With r2SCAN+rVV10, we obtain for Fm-3m Pt(111) on Pnma ThS2(001) a shortest distance across of 2.26 Å and an interface dipole of 1.32 eV.
Calculations on CsICl<sub>2</sub>(11-20) (R-3m) with a C(0001) (P6<sub>3</sub>/mmc) overlayer with r2SCAN+rVV10 yield a shortest distance across of 3.61 Å and an interface dipole of -0.357 eV.
With r2SCAN+rVV10, we obtain for Y<sub>3</sub>Al<sub>5</sub>O<sub>12</sub>(110) (Ia-3d) with a PbS(110) (Fm-3m) overlayer a shortest distance across of 2.18 Å.
Calculations on FeSi(110) (P2<sub>1</sub>3) with a Ni<sub>3</sub>P(110) (I-4) overlayer with r2SCAN+rVV10 yield a shortest distance across of 2.20 Å and an interface dipole of -0.405 eV.
Calculations on Ga<sub>4</sub>GeO<sub>8</sub>(001) (C2/m) with a CoSi(110) (P2<sub>1</sub>3) overlayer with r2SCAN+rVV10 yield a shortest distance across of 1.61 Å and an interface dipole of -0.462 eV.
With r2SCAN+rVV10, we obtain for Zn<sub>2</sub>SnO<sub>4</sub>(100) (Imma) [spinel (110)] with a SiO<sub>2</sub>(100) (P4<sub>1</sub>2<sub>1</sub>2) overlayer, lattice match 2 a shortest distance across of 1.61 Å.
Calculations on Bi<sub>2</sub>O<sub>2</sub>Se(112) (I4/mmm) with a Ni<sub>3</sub>Ge(100) (Pm-3m) overlayer with r2SCAN+rVV10 yield a shortest distance across of 1.98 Å.
With r2SCAN+rVV10, we obtain for CdZnTe<sub>2</sub>(100) (P-4m2) [zincblende (110)] with a NdCd(110) (Pm-3m) overlayer a shortest distance across of 2.83 Å and an interface dipole of -0.69 eV.